DFT results

| Compound | Symmetry | Theory | Remark | Total magnetic moment [μB/formula unit] |
|---|---|---|---|---|
| Mn2 O3 | Cmcm, No. 63 | DFT-PBE | other calculations of this phase find no net moment | 7.63 |
| Cu1 Na1 Se1 | P6_3/mmc, No. 194 | r²SCAN+rVV10 | - | 0.00 |